Calculated properties

According to DFT-r2SCAN, Co diffusing interstitially in 3C-SiC (#216) (net charge 0, unpaired electrons: 1) has a migration barrier (in all three dimensions) of 2.58 eV.

According to DFT-r2SCAN, B migration by the interstitial mechanism in NiSi2 (Fm-3m) (fluorite-type) has a migration barrier (at least along [1 0 0]) of 0.12 eV.

According to CCSD(T) embedded in RPA+, B diffusing interstitially in zircon-type HfSiO4 (triply positive) (remark: this method missed its lab check) has a migration barrier (along [0 0 1]) of 0.59 eV.

According to DFT-r2SCAN, diffusion of the C_{N}-V_{N} complex in β-Si3N4 (net charge 0) (remark: In r2SCAN a form with the empty site further from the guest, or the host further rearranged, lies up to 0.4 eV below the lowest compact form; The program warned of excitonic_instability at the lowest form or on the highest hop, so an electronic state may not be the lowest; At the highest saddle the closed shell isn't the lowest electronic state; this method missed its lab check) has a migration barrier (at least along [0 0 1]) of 5.19 eV.

According to DFT-r2SCAN, Zn diffusing interstitially in bixbyite Sc2O3 (#206) (net charge 0) has a migration barrier (in all three dimensions) of 0.80 eV.

According to DFT-r2SCAN, Na diffusing interstitially in θ-Al2O3 (#12) (singly positive) has a migration barrier (along [0 1 0]) of 0.37 eV, a upper bound on the migration barrier (within the (1 0 0) plane) of 2.03 eV and a upper bound on the migration barrier (in all three dimensions) of 2.29 eV.

According to DFT-r2SCAN, K diffusing interstitially in ordered zinc-blende SiGe (singly positive) has a migration barrier (in all three dimensions) of 1.46 eV.

According to RPA+ on HSE06's orbitals, Ag diffusing interstitially in hexagonal BN (singly positive) (remark: In this method r2SCAN's two structures are level within 0.03 eV, so they probably aren't its own minimum and saddle, and its own barrier may be higher; this method missed its lab check) has a migration barrier (within the (0 0 1) plane) of 0.02 eV.

At the DFT-r2SCAN level, In diffusing interstitially in cuprite Cu2O (#224) (singly positive) shows a migration barrier (in all three dimensions) of 0.39 eV.

According to RPA+ on HSE06's orbitals, F diffusing interstitially in bulk 2H-WSe2 (singly negative) (remark: r2SCAN's barrier changed by -0.10 eV from the smaller supercell to the larger, so it may not be converged in the cell's size; this method missed its lab check) has a migration barrier (within the (0 0 1) plane) of 1.36 eV.

According to DFT-HSE06, Ar diffusing interstitially in GaSb (net charge 0) has a migration barrier (in all three dimensions) of 1.31 eV.

At the r2SCAN+rVV10 on a learned potential's paths level, Ba vacancy diffusion in Ba12RhPd5 (#12) (path: the easiest) shows a migration barrier of 0.64 eV.

At the r2SCAN on a learned potential's paths level, Ga diffusing interstitially in YTi2Ga4 (#139) (path: the easiest) shows a migration barrier of 0.17 eV.

At the DFT-HSE06 level, Zr diffusing interstitially in ZnSe (singly positive, unpaired electrons: 3) (remark: The search reached its limit of time before it had tried every likely hop, so a lower path is likelier than usual; If the spin changes on the way, to 1 unpaired electrons, the barrier in r2SCAN could be as low as 0.78 eV; this method missed its lab check) shows a migration barrier (in all three dimensions) of 1.71 eV.

According to CCSD(T) embedded in RPA+, Co diffusing interstitially in Si (net charge 0, unpaired electrons: 1) (remark: The program warned of embedding_open_shell_cut) has a migration barrier (in all three dimensions) of 0.45 eV.

According to HSE06 on a learned potential's paths, La diffusing interstitially in LaV3O9 (#11) (ion charge: 3, path: the easiest) has a migration barrier of 2.22 eV.